Computed values

r2SCAN gives Mn2VS4 (space group P-1) a log moment slope with log volume of 0.44 and a hydrostatic bulk modulus of 62.8 GPa. vdW-DF-cx predicts that Bi2Te3 (space group R-3m) has a density of 7.71 g/cm³ and an energy above competing phases of 16 meV/atom. In the lab, Bi2Te3 (tetradymite, R-3m) shows a density of 7.7 g/cm³. r2SCAN predicts that WCoP (space group P-62m) has a nearest neighbours (Co–P) of 2.16 Å and a nearest neighbours (W–P) of 2.35 Å. r²SCAN+rVV10 gives orthorhombic LaYO3(110) deposited on cubic ZnGa2O4(111), coincidence cell 3 a work of separation of 2.40 J/m², a shortest distance across of 1.94 Å and an interface dipole of -1.46 eV. r2SCAN gives TaCoSi (space group R-3m) a bulk modulus of 196 GPa. HSE06 predicts that B on Al's site in amorphous HfAl2O5 (remark: this method missed its lab check; a learned potential made the glass; only 2 of 6 sites gave a value) has a standard deviation over sites of the vertical level above valence band (charge +1 to 0) of 0.32 eV. PBEsol gives NaZnP (space group P63/mmc) (remark: doubtful) a mean electronic relative permittivity of 9.331 and a long-wavelength refractive index (mean over directions) of 3.055. r²SCAN+rVV10 shifted to the HSE06 gap predicts that C8H7Br3N2O3 (space group P-1) has a refractive index at 589 nm (at 24° from b) of 1.58, a refractive index at 589 nm (at 25° from a) of 1.87 and a refractive index at 589 nm (at 19° from c) of 1.91. PET-MAD-S 1.6 (machine-learned potential) gives KNa4Br5 (space group R-3m) a volume of 28 Å³/atom. PET-OMat-S+D3(BJ) (machine-learned potential) predicts that a sheet of HfTeSe4 (space group C2/m) (2 layers) has a cleavage energy of 0.4 J/m2. HSE06 predicts that MgAuZn2Se4 (space group I-42m) (+1.2% isotropic strain within the (001) plane) has a lowest optical phonon at the zone centre (negative if imaginary) of 36.45 cm⁻¹. r2SCAN predicts that Cu4CdFeIn2Te8 (space group P-4) (remark: the magnetic order is undecided) has a largest atomic moment of 3.49 μB, a magnetisation of 0.10 T, a size of the spin polarisation at Fermi level of 65 % and a lead of parallel spins over the best other order of 4 meV per magnetic atom. r2SCAN gives Zr2MoO4(PO4)2 (space group Pbcn) a shear modulus of 35.9 GPa, a Young's modulus of 91.3 GPa, a Poisson ratio of 0.27, a density of 3.29 g/cm³, a hydrostatic bulk modulus of 62.6 GPa and a universal anisotropy index of 0.45. r²SCAN+rVV10 shifted to the HSE06 gap gives C6H12Li2O12S2 (space group P-1) an onset of direct absorption at 1 per μm of 4.37 eV, a computed onset above band gap of 0.07 eV, an onset of direct absorption at 10 per μm of 4.37 eV, a direct absorption at 589 nm of 0.00 per μm and an efficiency of an ideal solar cell 0.5 μm thick by direct absorption of 0.0 %. r2SCAN predicts that Ca6CoN5 (space group P63/mcm) has a mean phonon frequency (Ca) of 212 cm-1, a mean phonon frequency (Co) of 248 cm-1 and a mean phonon frequency (N) of 388 cm-1. HSE06 gives Hf2S (space group P63/mmc) a computed band gap of 0.0 eV. r2SCAN predicts that Eu3Ga8 (space group Immm) (remark: metallic, and in good metals electrons carry most of the heat) has a bulk over shear modulus of 1.54, a longitudinal sound speed of 3.87 km/s, a transverse sound speed of 2.28 km/s, a mean sound speed of 2.53 km/s, a Debye temperature of 269 K and a minimum lattice thermal conductivity of 0.60 W/(m K). r²SCAN+D3(BJ) gives Cs2La2SSe3 (space group P3m1) (+1.5% biaxial strain in the (0001) plane) (remark: without LO-TO splitting) a highest zone-center phonon of 229 cm-1. SevenNet-0 (machine-learned potential) gives LaCu2InO4 (space group P-3m1) (+3% biaxial strain in the (0001) plane, other dimensions held) (remark: without LO-TO splitting) a highest zone-center phonon of 695 cm-1. PET-MAD-S 1.6+D3(BJ) (machine-learned potential) gives Hg2InSe (space group C2/m) a lowest optical phonon at the zone centre (negative if imaginary) of 22.37 cm⁻¹. HSE06 predicts that a Mg-for-La substitution in LaBiCu2O2S2 (space group P4mm) has a transition level above valence band (0/-1) of 0.02 eV and a transition level below conduction band (0/-1) of 1.40 eV. r2SCAN gives NiCu4Ga (space group C2/m) a colour CIELAB (L*) of 85, a colour CIELAB (a*) of -1, a colour CIELAB (b*) of 6 and a colour CIELAB (C*) of 6. r2SCAN gives DyPtSi (space group Pnma) a resistivity at 300 K of 35 μΩ cm. r2SCAN predicts that Sr2CaUO6 (space group P21/c) has a distance to the next valence band of 0.00 eV. PBEsol predicts that Al4InNPAs3 (space group Cm) (on the lattice of Al4GaNPAs3) has a computed band gap of 0.8 eV. HSE06 predicts that beta-ZnCl2 (space group P21/c) has a computed least direct gap of 5.58 eV and a computed band gap with spin-orbit coupling of 5.56 eV. HSE06, with r²SCAN's spin-orbit correction gives HgCd(CO3)2 (space group R-3) (wavelength: 248, thickness: 2000, diameter: 50, bias: 3, gap: HSE06, bands: semilocal) a computed band gap in the photodiode of 3.33 eV. r2SCAN predicts that LaBi3Ti3O12 (space group Pc) has an elastic constant (C46) of -0.8 GPa. r²SCAN+rVV10 with HSE06 band edges predicts that the cubic Si(111)/monoclinic Nb2O5(111) interface has a valence offset (film less substrate) of 3.15 eV. r2SCAN gives BaGaAsO (space group P63mc) a rms displacement along one axis at 298 K (Ba) of 0.099 Å, a rms displacement along one axis at 298 K (Ga) of 0.094 Å, a rms displacement along one axis at 298 K (As) of 0.091 Å and a rms displacement along one axis at 298 K (O) of 0.103 Å. r2SCAN gives TiNi4Zn (space group F-43m) a formation energy of -0.3 eV/atom. r²SCAN with HSE06 band edges predicts that a Ce-for-Ca substitution in CaAl2SiO6 (space group Cc) (remark: further charges may be stable) has a transition level above valence band (+2/+1) of 2.20 eV, a transition level below conduction band (+2/+1) of 4.45 eV, a transition level above valence band (+1/0) of 5.75 eV and a transition level below conduction band (+1/0) of 0.90 eV.